Calculated properties

Sc₄CSeS₂ (space group #74) (Imma-type order, 46% pairs of dissimilar atoms) was studied in BLYP (remark: doubtful: it includes the strain energy of another functional's geometry), where its ΔH_f equals -1.65 eV/atom. Within r²SCAN, Ce₄O₃N (space group #221) is found to have a ΔH_f of -2.76 eV/atom. Within r²SCAN, VRhGe (space group F-43m) is found to have a ΔH_f of -0.49 eV/atom. SnCu₂BeTe₄ (space group #121) was studied in LDA (remark: doubtful: it includes the strain energy of another functional's geometry), where its ΔH_f equals -0.11 eV/atom. Within r²SCAN+rVV10, Sn3Se7 (space group P1) is found to have a ΔH_f of -0.39 eV/atom. Within r²SCAN, Sc4Ir2PtZn (space group R-3m) is found to have a ΔH_f of -1.00 eV/atom. Within r²SCAN, MoVHf₄N₄ (space group #8) is found to have a ΔH_f of -1.43 eV/atom. PaLiRbS₃ (space group #63) was studied in r²SCAN+rVV10, where its ΔH_f equals -1.78 eV/atom. CaBePH (space group P3m1) was studied in MACE-MPA-0 (machine-learned potential), where its ΔH_f equals -0.80 eV/atom. InPS₄ (space group #82) was studied in LDA, where its ΔH_f equals -0.39 eV/atom. BaAs₂InS₄ (space group #23) was studied in PBEsol, where its ΔH_f equals -0.68 eV/atom. Within r²SCAN+rVV10, KRb₂NF₆ (space group #225) is found to have a ΔH_f of -1.76 eV/atom. La3Rh2InGa2 (space group Amm2) was studied in HSE06, where its ΔH_f equals -0.77 eV/atom. AlIn₄P₂As₃ (space group #160) was studied in SCAN (remark: doubtful: it includes the strain energy of another functional's geometry), where its ΔH_f equals -0.37 eV/atom. Within r²SCAN, Ir₄Si₃As (space group #6) is found to have a ΔH_f of -0.62 eV/atom. Zn₃Pt₂RhZr₂Y (space group #38) was studied in r²SCAN, where its ΔH_f equals -0.83 eV/atom. Within MACE-MPA-0 (machine-learned potential), Pd₂Pt₂Mo (space group #12) is found to have a ΔH_f of -0.21 eV/atom. Zr₂MgO₅ (space group #63) was studied in r²SCAN, where its ΔH_f equals -3.51 eV/atom. Within r²SCAN+rVV10, AgP3S6 (space group P2/c) is found to have a ΔH_f of -0.19 eV/atom. Cu₄ScLa (space group #191) was studied in r²SCAN, where its ΔH_f equals -0.21 eV/atom. Zn₂Si₂P₂SbAs (space group #5) was studied in HSE06, where its ΔH_f equals -0.23 eV/atom. Within r²SCAN+rVV10, PdK₄P₂S₈ (space group #2) is found to have a ΔH_f of -0.99 eV/atom. Al3Si (space group Pm-3m) was studied in r²SCAN, where its ΔH_f equals 0.15 eV/atom. AlRh₃ (space group #59) was studied in SevenNet-0 (machine-learned potential), where its ΔH_f equals -0.52 eV/atom. SnNiCu₄ (space group #5) was studied in MACE-MPA-0 (machine-learned potential), where its ΔH_f equals 0.01 eV/atom. Within r²SCAN, Ti2SiAs3 (space group P-4m2) is found to have a ΔH_f of -0.67 eV/atom. Within r²SCAN+rVV10, Na₄SiGeO₆ (space group #8) (SL with (m, n) = (2, 2)) is found to have a ΔH_f of -2.32 eV/atom. TcDyB₂ (space group #62) was studied in r²SCAN+rVV10, where its ΔH_f equals -0.65 eV/atom. ZnSc2O4 (space group Fd-3m) was studied in BLYP, where its ΔH_f equals -3.25 eV/atom. VCuCdO₄ (space group #8) was studied in PBEsol (remark: doubtful), where its ΔH_f equals -1.45 eV/atom. Within r²SCAN+rVV10, SnHfO₃ (space group #148) is found to have a ΔH_f of -2.75 eV/atom. CrP4 (space group C2/c) was studied in r²SCAN, where its ΔH_f equals -0.32 eV/atom.